Calculated properties

| Crystal | Space group | Theory | Remark | Result |
|---|---|---|---|---|
| rhombohedral Sc2SnTe4 | R-3m | r2SCAN+rVV10 | - | unit cell volume (hexagonal axes) 645.5 Å³; number of formula units Z 3 |
| Sn2SiGeSe8 | P-1 | PBEsol | - | volume of the unit cell (12 atoms) 292.8 Å³ |
| monoclinic TaNbSb2 | Cm | r2SCAN | - | unit cell volume 339.1 Å³; number of formula units Z 4 |
| Cs2AuBi | Cmcm | HSE06 | - | unit cell volume (16 atoms) 724.4 Å³ |
| NaCl-type LaSe | - | LAK | - | unit cell volume 238.2 Å³; number of atoms in the cell 8; volume per atom 29.78 Å³ |
| Cs2NiF4 | I4/mmm | HSE06 | - | cell volume V 265.6 Å³; number of formula units Z 2; volume per atom 18.97 Å³ |
| BaLaTi2O6 | P4/mmm | r2SCAN | - | cell volume V (10 atoms) 124.9 Å³ |
| SnPbSeTe | Pmn21 | rVV10 | - | unit-cell volume (8 atoms) 260.1 Å³ |
| LaScO3 | P21/m | MACE-MPA-0 (machine-learned potential) | - | cell volume 162.7 Å³; number of formula units Z 2; volume per atom 16.27 Å³ |
| Eu2SnO4 | Pbam | r2SCAN | - | unit cell volume 203.6 Å³; number of atoms in the cell 14 |
| trigonal MgNi10Pt17Ag8 | P-3m1 | r2SCAN | - | cell volume V 525.2 Å³; number of atoms in the cell 36 |
| orthorhombic BeGeN2 | Pna21 | r2SCAN | - | cell volume V (Z = 4) 147.0 Å³ |
| orthorhombic Mg2CrWO8 | Amm2 | PET-OMat-S (machine-learned potential) | - | volume of the conventional unit cell 320.7 Å³; number of formula units Z 2 |
| NiAs-type SnCu | - | PBEsol | - | volume of the unit cell (4 atoms) 73.19 Å³ |
| monoclinic IrPtAg2Cu6 | Pm | MS-PBEl | - | unit cell volume (10 atoms) 132.9 Å³; volume per atom 13.29 Å³ |
| trigonal ordered Hg0.75Cd0.25S | P3121 | r2SCAN | - | unit cell volume 565.0 Å³; number of atoms in the cell 24 |
| monoclinic Mg9V2O12 | C2/m | r2SCAN | - | unit-cell volume 441.6 Å³; number of formula units Z 2; volume per atom 9.600 Å³ |
| tetragonal ordered W0.5Mo0.5O3 | P4/mmm | r2SCAN | - | cell volume 109.8 Å³; number of atoms in the cell 8 |
| triclinic Na3MgRu2O6 | P-1 | r2SCAN | - | volume of the conventional unit cell (12 atoms) 125.2 Å³ |
| columbite CdNb2O6 | - | MACE-MPA-0 (machine-learned potential) | - | unit cell volume 470.9 Å³; number of formula units Z 4 |
| orthorhombic ordered CsNa0.5Li0.5MnTe2 | C222 | PBEsol | not the ground state | unit cell volume (20 atoms) 646.8 Å³; volume per atom 32.34 Å³ |
| Ta4CN3 | Pmm2 | LAK | - | unit cell volume (8 atoms) 89.83 Å³ |
| orthorhombic MgCuAg14 | Amm2 | r2SCAN | - | cell volume V 544.0 Å³; number of formula units Z 2 |
| LaGaF6 | Fm-3m | BLYP | - | cell volume V 633.4 Å³; number of formula units Z 4 |